Calculated properties

Crystal; Space group; Case; Theory; (11-20) out-of-plane strain [%]
wurtzite CdSe; P63mc; -1.5% biaxial strain in the (11-20) plane; r²SCAN; 1.762